Computed values

r2SCAN+rVV10 gives LaHg2Te (space group Cmcm) a volume of the conventional unit cell of 455.4 Å³ and a number of formula units Z of 4.

DFT-r2SCAN predicts that tetragonal Cd2GeSiP4 (space group #82) has a volume of the conventional unit cell of 349.5 Å³, a number of formula units Z of 2 and a volume per atom of 21.84 Å³.

MACE-MPA-0 (machine-learned potential) gives monoclinic Pb2Sc2O5 (space group #12) a volume of the conventional unit cell of 289.8 Å³ and a number of atoms in the cell of 18.

PBE+U predicts that orthorhombic KFeF4 (space group #63) has a volume of the conventional unit cell of 384.7 Å³ and a number of formula units Z of 4.